Calculated properties

Within r2SCAN, CrNiPtRh [Pmmm] is found to have a unscreened plasma energy of free electrons of 5.75 eV, a least unscreened plasma energy over polarisations of 5.35 eV, a lowest plasmon of 22.48 eV, a plasmonic quality −ε1/ε2 at 633 nm of 0.09, a sunlight absorbed by an opaque piece of 32 % and a daylight through a 10 nm film of 10 %.
Within r2SCAN, V3WMo4 [P4/mmm] is found to have a unscreened plasma energy of free electrons of 7.47 eV, a lowest plasmon of 11.14 eV, a plasmonic quality −ε1/ε2 at 633 nm of 0.07, a sunlight absorbed by an opaque piece of 34 %, a daylight through a 10 nm film of 16 % and a width of hyperbolic range of 0.00 eV.
Within r²SCAN+U, FeHfO6Sr2 [Fm-3m] is found to have a unscreened plasma energy of free electrons of 2.68 eV, a lowest plasmon of 1.46 eV, a width of clear window above plasmon of 0.22 eV, a sunlight absorbed by an opaque piece of 69 %, a daylight through a 10 nm film of 92 % and a mean interband ε2 from 800 to 2500 nm of 5.3.
Within r2SCAN, Al2Cu4Zr [P2_1/m] is found to have a unscreened plasma energy of free electrons of 3.45 eV, a least unscreened plasma energy over polarisations of 2.70 eV, a lowest plasmon of 15.33 eV, a plasmonic quality −ε1/ε2 at 633 nm of 0.08, a sunlight absorbed by an opaque piece of 41 % and a daylight through a 10 nm film of 25 %.
In4LaZn [P2_1/m] was studied in r2SCAN, where its unscreened plasma energy of free electrons equals 4.90 eV, its least unscreened plasma energy over polarisations equals 4.79 eV, its lowest plasmon equals 11.55 eV, its plasmonic quality −ε1/ε2 at 633 nm equals 0.48, its sunlight absorbed by an opaque piece equals 28 % and its daylight through a 10 nm film equals 17 %.
Within r2SCAN, AlHfTi4 [Cmmm] is found to have a unscreened plasma energy of free electrons of 2.62 eV, a least unscreened plasma energy over polarisations of 2.49 eV, a lowest plasmon of 17.03 eV, a plasmonic quality −ε1/ε2 at 633 nm of 0.14, a sunlight absorbed by an opaque piece of 39 % and a daylight through a 10 nm film of 21 %.
Within r2SCAN, C2Ge2Ta3V [P3m1] is found to have a unscreened plasma energy of free electrons of 4.31 eV, a least unscreened plasma energy over polarisations of 4.04 eV, a lowest plasmon of 21.82 eV, a plasmonic quality −ε1/ε2 at 633 nm of 0.03, a sunlight absorbed by an opaque piece of 42 % and a daylight through a 10 nm film of 25 %.
Within r2SCAN, ordered LaGe1.5Si0.5 [Imm2] is found to have a unscreened plasma energy of free electrons of 4.49 eV, a least unscreened plasma energy over polarisations of 4.13 eV, a lowest plasmon of 13.93 eV, a plasmonic quality −ε1/ε2 at 633 nm of 0.37, a sunlight absorbed by an opaque piece of 38 % and a daylight through a 10 nm film of 29 %.
AuLaSn2 [P2_1/m] was studied in r2SCAN, where its unscreened plasma energy of free electrons equals 2.49 eV, its least unscreened plasma energy over polarisations equals 1.36 eV, its lowest plasmon equals 12.71 eV, its sunlight absorbed by an opaque piece equals 42 %, its daylight through a 10 nm film equals 19 % and its width of hyperbolic range equals 0.00 eV.
Within r2SCAN, B2Nb5Sb [I4/mcm] is found to have a unscreened plasma energy of free electrons of 2.81 eV, a least unscreened plasma energy over polarisations of 2.48 eV, a lowest plasmon of 20.40 eV, a sunlight absorbed by an opaque piece of 44 %, a daylight through a 10 nm film of 22 % and a width of hyperbolic range of 0.00 eV.
AuSn2GeTe4 [P2/m] was studied in r²SCAN+rVV10, where its unscreened plasma energy of free electrons equals 4.21 eV, its least unscreened plasma energy over polarisations equals 3.87 eV, its lowest plasmon equals 15.35 eV, its plasmonic quality −ε1/ε2 at 633 nm equals 0.31, its sunlight absorbed by an opaque piece equals 30 % and its daylight through a 10 nm film equals 12 %.
ordered Ba0.5Sr0.5Si [Amm2] was studied in r2SCAN, where its unscreened plasma energy of free electrons equals 2.04 eV, its least unscreened plasma energy over polarisations equals 1.12 eV, its lowest plasmon equals 11.20 eV, its sunlight absorbed by an opaque piece equals 62 %, its daylight through a 10 nm film equals 36 % and its width of hyperbolic range equals 0.00 eV.
Within r2SCAN, InNbTi2 [Cmcm] is found to have a unscreened plasma energy of free electrons of 2.82 eV, a least unscreened plasma energy over polarisations of 2.71 eV, a lowest plasmon of 16.37 eV, a sunlight absorbed by an opaque piece of 42 %, a daylight through a 10 nm film of 21 % and a width of hyperbolic range of 0.00 eV.
Within r2SCAN, Ga2LaMg4 [P4_2/mnm] is found to have a unscreened plasma energy of free electrons of 3.67 eV, a lowest plasmon of 12.09 eV, a plasmonic quality −ε1/ε2 at 633 nm of 0.49, a sunlight absorbed by an opaque piece of 36 %, a daylight through a 10 nm film of 22 % and a width of hyperbolic range of 0.00 eV.
AgMgPdZn [F-43m] was studied in r2SCAN, where its unscreened plasma energy of free electrons equals 8.63 eV, its lowest plasmon equals 8.78 eV, its plasmonic quality −ε1/ε2 at 633 nm equals 9.2, its sunlight absorbed by an opaque piece equals 15 %, its daylight through a 10 nm film equals 67 % and its mean interband ε2 from 800 to 2500 nm equals 5.8.
Within r2SCAN, Ag2ScSi2 [I4/mmm] is found to have a unscreened plasma energy of free electrons of 4.20 eV, a lowest plasmon of 14.76 eV, a sunlight absorbed by an opaque piece of 45 %, a daylight through a 10 nm film of 26 %, a width of hyperbolic range of 0.00 eV and a mean interband ε2 from 800 to 2500 nm of 31.
BaNiSr3 [Pm-3m] was studied in r2SCAN, where its unscreened plasma energy of free electrons equals 2.57 eV, its lowest plasmon equals 4.90 eV, its width of clear window above plasmon equals 0.00 eV, its plasmonic quality −ε1/ε2 at 633 nm equals 0.29, its sunlight absorbed by an opaque piece equals 45 % and its daylight through a 10 nm film equals 42 %.
Within r2SCAN, AgAl2Zn5 [Pbam] is found to have a unscreened plasma energy of free electrons of 9.60 eV, a least unscreened plasma energy over polarisations of 8.19 eV, a lowest plasmon of 12.80 eV, a plasmonic quality −ε1/ε2 at 633 nm of 3.6, a sunlight absorbed by an opaque piece of 12 % and a daylight through a 10 nm film of 25 %.
Within r2SCAN, PtSn [Pnma] is found to have a unscreened plasma energy of free electrons of 4.84 eV, a least unscreened plasma energy over polarisations of 4.38 eV, a lowest plasmon of 15.58 eV, a sunlight absorbed by an opaque piece of 41 %, a daylight through a 10 nm film of 16 % and a width of hyperbolic range of 0.00 eV.
Within r2SCAN, Al2CuZr6 [P-62m] is found to have a unscreened plasma energy of free electrons of 3.91 eV, a least unscreened plasma energy over polarisations of 2.44 eV, a lowest plasmon of 15.75 eV, a plasmonic quality −ε1/ε2 at 633 nm of 0.09, a sunlight absorbed by an opaque piece of 42 % and a daylight through a 10 nm film of 22 %.
Ga2In2Pt3 [C2/m] was studied in r2SCAN, where its unscreened plasma energy of free electrons equals 6.28 eV, its least unscreened plasma energy over polarisations equals 4.42 eV, its lowest plasmon equals 13.77 eV, its plasmonic quality −ε1/ε2 at 633 nm equals 0.72 and its sunlight absorbed by an opaque piece equals 35 %.
Within r2SCAN, InNi4Sn3Y2 [P-4m2] is found to have a unscreened plasma energy of free electrons of 4.71 eV, a least unscreened plasma energy over polarisations of 4.36 eV, a lowest plasmon of 14.39 eV, a plasmonic quality −ε1/ε2 at 633 nm of 0.24, a sunlight absorbed by an opaque piece of 43 % and a daylight through a 10 nm film of 39 %.
Within r2SCAN, CaAl3 [R-3m] is found to have a unscreened plasma energy of free electrons of 4.33 eV, a least unscreened plasma energy over polarisations of 4.25 eV, a lowest plasmon of 13.60 eV, a plasmonic quality −ε1/ε2 at 633 nm of 0.50, a sunlight absorbed by an opaque piece of 29 % and a daylight through a 10 nm film of 17 %.
Within r2SCAN, Ti5Mn4Ga [P4/mmm] is found to have a unscreened plasma energy of free electrons of 3.53 eV, a least unscreened plasma energy over polarisations of 2.13 eV, a lowest plasmon of 16.17 eV, a sunlight absorbed by an opaque piece of 44 %, a daylight through a 10 nm film of 18 % and a width of hyperbolic range of 0.00 eV.
Within r2SCAN, VGeSb [P4/nmm] is found to have a unscreened plasma energy of free electrons of 1.73 eV, a least unscreened plasma energy over polarisations of 1.56 eV, a lowest plasmon of 18.54 eV, a sunlight absorbed by an opaque piece of 48 %, a daylight through a 10 nm film of 15 % and a width of hyperbolic range of 0.00 eV.
Within r2SCAN, AlB6V2 [P6/mmm] is found to have a unscreened plasma energy of free electrons of 3.48 eV, a least unscreened plasma energy over polarisations of 3.33 eV, a sunlight absorbed by an opaque piece of 44 %, a daylight through a 10 nm film of 22 %, a width of hyperbolic range of 0.00 eV and a mean interband ε2 from 800 to 2500 nm of 33.
InPd3Sr2 [P6_3/mmc] was studied in r2SCAN, where its unscreened plasma energy of free electrons equals 3.93 eV, its least unscreened plasma energy over polarisations equals 3.38 eV, its lowest plasmon equals 7.90 eV, its plasmonic quality −ε1/ε2 at 633 nm equals 0.36, its sunlight absorbed by an opaque piece equals 40 % and its daylight through a 10 nm film equals 35 %.
CoIr2Y8 [C2/m] was studied in r2SCAN, where its unscreened plasma energy of free electrons equals 2.10 eV, its least unscreened plasma energy over polarisations equals 1.61 eV, its lowest plasmon equals 12.06 eV, its plasmonic quality −ε1/ε2 at 633 nm equals 0.02, its sunlight absorbed by an opaque piece equals 45 % and its daylight through a 10 nm film equals 28 %.
Within r2SCAN, MoRh2Zn2 [Cmmm] is found to have a unscreened plasma energy of free electrons of 5.60 eV, a least unscreened plasma energy over polarisations of 5.14 eV, a lowest plasmon of 11.02 eV, a plasmonic quality −ε1/ε2 at 633 nm of 0.03, a sunlight absorbed by an opaque piece of 34 % and a daylight through a 10 nm film of 11 %.
Within r2SCAN, In2Mg5Rh2Zn [P4/mbm] is found to have a unscreened plasma energy of free electrons of 4.80 eV, a least unscreened plasma energy over polarisations of 3.52 eV, a lowest plasmon of 12.24 eV, a plasmonic quality −ε1/ε2 at 633 nm of 0.62, a sunlight absorbed by an opaque piece of 29 % and a daylight through a 10 nm film of 25 %.
HoO6ReSr2 [Fm-3m] was studied in r2SCAN, where its unscreened plasma energy of free electrons equals 2.03 eV, its lowest plasmon equals 1.04 eV, its width of clear window above plasmon equals 2.64 eV, its sunlight absorbed by an opaque piece equals 81 %, its daylight through a 10 nm film equals 97 % and its mean interband ε2 from 800 to 2500 nm equals 0.18.
Within r2SCAN, Ir3Sr2 [Cmce] is found to have a unscreened plasma energy of free electrons of 3.83 eV, a least unscreened plasma energy over polarisations of 0.71 eV, a lowest plasmon of 9.49 eV, a plasmonic quality −ε1/ε2 at 633 nm of 0.02, a sunlight absorbed by an opaque piece of 46 % and a daylight through a 10 nm film of 28 %.